Calculated properties

Compound  Symmetry  Theory  Convex hull distance ΔE_hull [meV/atom]  Cohesive energy (E_coh) [eV/atom]  DOS at E_F [per eV per atom]  γ_band [mJ/(mol K²)]  Density [g/cm3]
tetragonal ZrTi₂Fe₃  No. 123  r2SCAN  83  4.96  0.78  10.98  6.70